First-principles data

r2SCAN predicts that ZrTiGeSi3 in C2 has a conventional cell volume of 189.4 Å³, a number of formula units Z of 2 and a volume per atom of 15.78 Å³.

PBE gives CoNi3B2 in C2 a cell volume V of 209.5 Å³ and a number of atoms in the cell of 24.